Simulation summary

r²SCAN gives hexagonal Be$_{5}$Ti (P6/mmm, #191) a frequency of the lowest Γ-point optical mode (negative values denote imaginary frequencies) of 293.5 cm-1, an average linear thermal expansion coefficient at 300 K of 8.844 ×10⁻⁶ K⁻¹, a linear thermal expansion coefficient perpendicular to the c axis at 300 K of 8.529 ×10⁻⁶ K⁻¹, a linear thermal expansion coefficient parallel to the c axis at 300 K of 9.474 ×10⁻⁶ K⁻¹, a Grüneisen parameter at 300 K of 1.196 and a constant-pressure heat capacity (Cp) at 300 K of 98.88 J/(mol K). r²SCAN gives tetragonal LuFe$_{2}$B$_{2}$ (I4/mmm, #139) a ΔE$_{hull}$ of 43 meV per atom, a cohesive energy of 5.63 eV atom⁻¹, a D(E$_{F}$) of 0.31 per eV per atom, a bare Sommerfeld coefficient of 3.70 mJ/(mol K²) and a crystal density of 9.30 g/cm^3. r²SCAN gives orthorhombic KIn(SeO$_{3}$)$_{2}$ (Pnma, #62) an isochoric molar heat capacity at 50 K of 48 J/(mol K), an isochoric molar heat capacity at 100 K of 103 J/(mol K), an isochoric molar heat capacity at 200 K of 163 J/(mol K), an isochoric molar heat capacity at 298 K of 195 J/(mol K), an isochoric molar heat capacity at 600 K of 231 J/(mol K) and an isochoric molar heat capacity at 1000 K of 242 J/(mol K). r2SCAN+U predicts that orthorhombic MnCr$_{2}$MoO$_{8}$ (Cmmm, #65) has a ΔE$_{hull}$ of 38 meV per atom, a D(E$_{F}$) of 0.27 per eV per atom, a bare Sommerfeld coefficient of 7.7 mJ/(mol K²) and a crystal density of 5.29 g/cm^3. r2SCAN+rVV10 gives non-crystalline As$_{38}$Ge$_{31}$Se$_{31}$ (remark: a learned potential made the glass) a phonon entropy S$_{ph}$ (T = 300 K) of 4.58 k_B per atom and a zero-point energy (ZPE) of 28.6 meV per atom. r²SCAN predicts that monoclinic GdPaRh$_{2}$ (P2$_{1}$/m, #11) has a ΔE$_{hull}$ of 0.0 meV per atom, a cohesive energy of 6.20 eV atom⁻¹, a D(E$_{F}$) of 0.63 per eV per atom, a bare Sommerfeld coefficient of 5.96 mJ/(mol K²), a crystal density of 11.42 g/cm^3 and a ΔH$_{f}$ (incl. SOC) of -0.905 eV atom⁻¹. r²SCAN predicts that monoclinic Ta$_{5}$Mo$_{3}$ (C2/m, #12) has a ΔE$_{hull}$ of 14 meV per atom, a cohesive energy of 7.24 eV atom⁻¹, a D(E$_{F}$) of 0.75 per eV per atom, a bare Sommerfeld coefficient of 14.24 mJ/(mol K²), a crystal density of 14.55 g/cm^3 and a ΔH$_{f}$ (incl. SOC) of -0.162 eV atom⁻¹. r2SCAN+rVV10 gives tetragonal Sr$_{2}$MgAu$_{3}$Sb$_{4}$ (P$\bar{4}$m2, #115) a ΔE$_{hull}$ of 115 meV per atom, a cohesive energy of 3.46 eV atom⁻¹, a D(E$_{F}$) of 0.14 per eV per atom, a bare Sommerfeld coefficient of 3.2 mJ/(mol K²), a crystal density of 8.16 g/cm^3 and a ΔH$_{f}$ (incl. SOC) of -0.626 eV atom⁻¹. r²SCAN predicts that tetragonal Li$_{4}$Ir$_{2}$GaSi (P$\bar{4}$m2, #115) has a ΔE$_{hull}$ of 26 meV per atom, a cohesive energy of 4.02 eV atom⁻¹, a D(E$_{F}$) of 0.28 per eV per atom, a bare Sommerfeld coefficient of 5.20 mJ/(mol K²), a crystal density of 8.40 g/cm^3 and a ΔH$_{f}$ (incl. SOC) of -0.499 eV atom⁻¹. r²SCAN gives monoclinic Rb$_{3}$Cu$_{8}$S$_{6}$ (C2/m, #12) a ΔE$_{hull}$ of 27 meV per atom, a cohesive energy of 3.62 eV atom⁻¹, a D(E$_{F}$) of 0.34 per eV per atom, a bare Sommerfeld coefficient of 13.6 mJ/(mol K²) and a crystal density of 4.87 g/cm^3. r²SCAN gives Ti6InBi (Pm-3) a ΔE$_{hull}$ of 0.0 meV per atom, a cohesive energy of 4.29 eV atom⁻¹, a D(E$_{F}$) of 0.69 per eV per atom, a bare Sommerfeld coefficient of 13.04 mJ/(mol K²), a crystal density of 6.78 g/cm^3 and a ΔH$_{f}$ (incl. SOC) of -0.179 eV atom⁻¹. r²SCAN gives monoclinic Cu$_{5}$ZnGe (C2/c, #15) a ΔE$_{hull}$ of 56 meV per atom, a cohesive energy of 3.53 eV atom⁻¹, a D(E$_{F}$) of 0.26 per eV per atom, a bare Sommerfeld coefficient of 4.34 mJ/(mol K²) and a crystal density of 8.58 g/cm^3. r2SCAN+rVV10, harmonic predicts that Mg2CdZn2Te5 (I-4m2) has a phonon zero-point energy computed with the r2SCAN functional of 25.1 meV per atom and an entropy of lattice vibrations at 298 K at the r2SCAN level of 415 J/(mol K). r²SCAN gives orthorhombic Mg$_{3}$Ir$_{2}$Cu (Cmmm, #65) a ΔE$_{hull}$ of 39 meV per atom, a cohesive energy of 4.17 eV atom⁻¹, a D(E$_{F}$) of 0.22 per eV per atom, a bare Sommerfeld coefficient of 3.12 mJ/(mol K²), a crystal density of 9.76 g/cm^3 and a ΔH$_{f}$ (incl. SOC) of -0.269 eV atom⁻¹. PBEsol+DMFT predicts that CoAu4Mg3 (I4/mmm) has a Sommerfeld parameter γ of 41.536 mJ/(mol K²). PBEsol+DMFT gives BaVS2H (P4/mmm) a Sommerfeld parameter γ of 29.755 mJ/(mol K²). r2SCAN+rVV10 gives BaZrP (P4/nmm) a ΔE$_{hull}$ of 101 meV per atom, a cohesive energy of 4.96 eV atom⁻¹, a D(E$_{F}$) of 0.48 per eV per atom, a bare Sommerfeld coefficient of 3.42 mJ/(mol K²) and a crystal density of 4.56 g/cm^3. PBEsol+DMFT gives orthorhombic NbWO$_{4}$ (Cmmm, #65) a Sommerfeld parameter γ of 7.440 mJ/(mol K²). r²SCAN predicts that a-Zr$_{50}$Si$_{31}$Ti$_{19}$ (remark: a learned potential made the glass) has a total DOS at the Fermi level of 0.81 per eV per atom and a bare linear-in-T coefficient of the electronic specific heat of 2.3 ×10⁻⁴ k_B/K per atom. PBEsol+DMFT gives monoclinic Ta$_{2}$RhTe$_{6}$ (C2/m, #12) a Sommerfeld parameter γ of 10.368 mJ/(mol K²). As measured, YbPdBi (F-43m) has a Sommerfeld coefficient of 240 mJ/(mol K²) (heavy-fermion low-temperature C/T). r2SCAN+rVV10 predicts that half-Heusler YbPdBi has a ΔE$_{hull}$ of 0.0 meV per atom, a cohesive energy of 3.96 eV atom⁻¹, a D(E$_{F}$) of 2.07 per eV per atom, a bare Sommerfeld coefficient of 14.61 mJ/(mol K²), a crystal density of 10.97 g/cm^3 and a ΔH$_{f}$ (incl. SOC) of -0.878 eV atom⁻¹. r²SCAN gives tetragonal NiCuZn (I4mm, #107) a ΔE$_{hull}$ of 64 meV per atom, a cohesive energy of 3.44 eV atom⁻¹, a D(E$_{F}$) of 0.35 per eV per atom, a bare Sommerfeld coefficient of 2.46 mJ/(mol K²) and a crystal density of 8.95 g/cm^3. r²SCAN predicts that monoclinic Zr$_{5}$Al (Cm, #8) has a ΔE$_{hull}$ of 86 meV per atom, a cohesive energy of 5.46 eV atom⁻¹, a D(E$_{F}$) of 0.83 per eV per atom, a bare Sommerfeld coefficient of 11.76 mJ/(mol K²) and a crystal density of 6.04 g/cm^3. r²SCAN gives Fe5RhPd4 (P4/mmm) a ΔE$_{hull}$ of 46 meV per atom, a cohesive energy of 4.63 eV atom⁻¹, a D(E$_{F}$) of 0.69 per eV per atom, a bare Sommerfeld coefficient of 16.3 mJ/(mol K²) and a crystal density of 9.80 g/cm^3. r²SCAN predicts that LaYAu2Ga2 (P-3m1) has a ΔE$_{hull}$ of 26 meV per atom, a cohesive energy of 4.32 eV atom⁻¹, a D(E$_{F}$) of 0.44 per eV per atom, a bare Sommerfeld coefficient of 6.18 mJ/(mol K²), a crystal density of 9.45 g/cm^3 and a ΔH$_{f}$ (incl. SOC) of -0.914 eV atom⁻¹. r2SCAN+rVV10 predicts that tetragonal Y$_{4}$BiTe$_{3}$ (I4/mmm, #139) has a ΔE$_{hull}$ of 18 meV per atom, a cohesive energy of 4.89 eV atom⁻¹, a D(E$_{F}$) of 0.51 per eV per atom, a bare Sommerfeld coefficient of 9.68 mJ/(mol K²), a crystal density of 6.68 g/cm^3 and a ΔH$_{f}$ (incl. SOC) of -1.444 eV atom⁻¹. PBEsol+DMFT predicts that orthorhombic Ta$_{2}$CuRuNi$_{2}$Ga$_{2}$ (C222, #21) (at the lattice parameters of V$_{2}$CuRuNi$_{2}$Ga$_{2}$) has a Sommerfeld parameter γ of 9.888 mJ/(mol K²). r²SCAN predicts that tetragonal TaVMoRu (P4mm, #99) has a ΔE$_{hull}$ of 50 meV per atom, a cohesive energy of 6.45 eV atom⁻¹, a D(E$_{F}$) of 0.34 per eV per atom, a bare Sommerfeld coefficient of 3.16 mJ/(mol K²), a crystal density of 11.83 g/cm^3 and a ΔH$_{f}$ (incl. SOC) of -0.317 eV atom⁻¹. r²SCAN gives cubic IrF$_{3}$ (Fd$\bar{3}$m, #227) a phonon entropy S$_{ph}$(50 K) of 10.0 J/(mol K), a phonon entropy S$_{ph}$(100 K) of 28.4 J/(mol K), a phonon entropy S$_{ph}$(200 K) of 63.6 J/(mol K), a phonon entropy S$_{ph}$(298 K) of 92.4 J/(mol K), a phonon entropy S$_{ph}$(600 K) of 153.6 J/(mol K) and a phonon entropy S$_{ph}$(1000 K) of 202.4 J/(mol K). r2SCAN+U predicts that Li2MnO2 (P-3m1) has an isochoric molar heat capacity at 50 K of 8.0 J/(mol K), an isochoric molar heat capacity at 100 K of 29.5 J/(mol K), an isochoric molar heat capacity at 200 K of 71.0 J/(mol K), an isochoric molar heat capacity at 298 K of 94.0 J/(mol K), an isochoric molar heat capacity at 600 K of 115.5 J/(mol K) and an isochoric molar heat capacity at 1000 K of 121.0 J/(mol K). r2SCAN+rVV10 predicts that non-crystalline 65.8ZnO–26.2In$_{2}$O$_{3}$–8.1Al$_{2}$O$_{3}$ (mol%) (remark: a learned potential made the glass) has a phonon entropy S$_{ph}$ (T = 300 K) of 2.66 k_B per atom and a zero-point energy (ZPE) of 62.4 meV per atom. PBEsol+DMFT predicts that a (11$\bar{2}$0)-oriented trigonal CoAgAl$_{2}$ surface (P$\bar{3}$m1, #164) (8.5 Å thin film) has a Sommerfeld parameter γ of 19.468 mJ/(mol K²).